Computed values

r²SCAN+U gives Ce(HCO<sub>2</sub>)<sub>3</sub> (#160) a mean phonon frequency (Ce) of 134 cm-1, a mean phonon frequency (H) of 1655 cm-1, a mean phonon frequency (C) of 908 cm-1 and a mean phonon frequency (O) of 472 cm-1.
r²SCAN+U gives SrFeIrO<sub>5</sub> (#2) a mean phonon frequency (Sr) of 135 cm-1, a mean phonon frequency (Fe) of 273 cm-1, a mean phonon frequency (Ir) of 193 cm-1 and a mean phonon frequency (O) of 434 cm-1.
r²SCAN+U gives Ba<sub>2</sub>CrWO<sub>6</sub> (#139) a mean phonon frequency (Ba) of 102 cm-1, a mean phonon frequency (Cr) of 233 cm-1, a mean phonon frequency (W) of 193 cm-1 and a mean phonon frequency (O) of 399 cm-1.
r2SCAN meta-GGA predicts that SrCaSn2O6 (Pmc21) has a mean phonon frequency (Sr) of 149 cm-1, a mean phonon frequency (Ca) of 197 cm-1, a mean phonon frequency (Sn) of 219 cm-1 and a mean phonon frequency (O) of 409 cm-1.
r²SCAN+U gives garnet-type Na<sub>3</sub>Li<sub>3</sub>Fe<sub>2</sub>F<sub>12</sub> a mean phonon frequency (Na) of 169 cm-1, a mean phonon frequency (Li) of 457 cm-1, a mean phonon frequency (Fe) of 282 cm-1 and a mean phonon frequency (F) of 280 cm-1.
r2SCAN meta-GGA gives La<sub>2</sub>Mn<sub>2</sub>O<sub>3</sub>Se<sub>2</sub> (#139) a mean phonon frequency (La) of 132 cm-1, a mean phonon frequency (Mn) of 151 cm-1, a mean phonon frequency (O) of 358 cm-1 and a mean phonon frequency (Se) of 124 cm-1.
r²SCAN+U gives Sr<sub>3</sub>CoRhO<sub>6</sub> (#15) a mean phonon frequency (Sr) of 148 cm-1, a mean phonon frequency (Co) of 161 cm-1, a mean phonon frequency (Rh) of 259 cm-1 and a mean phonon frequency (O) of 384 cm-1.
r2SCAN meta-GGA gives Ti<sub>2</sub>O(PO<sub>4</sub>)<sub>2</sub> (#2) a mean phonon frequency (Ti) of 348 cm-1, a mean phonon frequency (P) of 636 cm-1 and a mean phonon frequency (O) of 500 cm-1.
r2SCAN meta-GGA predicts that Cu<sub>2</sub>CdSiSe<sub>2</sub>S<sub>2</sub> (#5) has a mean phonon frequency (Cu) of 112 cm-1, a mean phonon frequency (Cd) of 96 cm-1, a mean phonon frequency (Si) of 363 cm-1, a mean phonon frequency (Se) of 161 cm-1 and a mean phonon frequency (S) of 274 cm-1.
r²SCAN+rVV10 gives Zn<sub>4</sub>MnTe<sub>4</sub>Se (#82) a mean phonon frequency (Zn) of 139 cm-1, a mean phonon frequency (Mn) of 164 cm-1, a mean phonon frequency (Te) of 114 cm-1 and a mean phonon frequency (Se) of 155 cm-1.
r²SCAN+U gives In<sub>3</sub>CrO<sub>6</sub> (#148) a mean phonon frequency (In) of 176 cm-1, a mean phonon frequency (Cr) of 321 cm-1 and a mean phonon frequency (O) of 442 cm-1.
r²SCAN+U gives InCrF4 (C2/c) a mean phonon frequency (In) of 67 cm-1, a mean phonon frequency (Cr) of 333 cm-1 and a mean phonon frequency (F) of 289 cm-1.
r2SCAN meta-GGA gives PtGaCrO<sub>6</sub> (#102) a mean phonon frequency (Pt) of 210 cm-1, a mean phonon frequency (Ga) of 224 cm-1, a mean phonon frequency (Cr) of 313 cm-1 and a mean phonon frequency (O) of 492 cm-1.
r2SCAN meta-GGA gives BiInO<sub>3</sub> (#161) a mean phonon frequency (Bi) of 101 cm-1, a mean phonon frequency (In) of 173 cm-1 and a mean phonon frequency (O) of 374 cm-1.
r2SCAN meta-GGA predicts that Ba<sub>6</sub>SnNb<sub>4</sub>O<sub>18</sub> (#166) has a mean phonon frequency (Ba) of 106 cm-1, a mean phonon frequency (Sn) of 216 cm-1, a mean phonon frequency (Nb) of 257 cm-1 and a mean phonon frequency (O) of 393 cm-1.
r2SCAN meta-GGA gives BaIn<sub>2</sub>Si<sub>3</sub>O<sub>10</sub> (#11) a mean phonon frequency (Ba) of 102 cm-1, a mean phonon frequency (In) of 169 cm-1, a mean phonon frequency (Si) of 591 cm-1 and a mean phonon frequency (O) of 493 cm-1.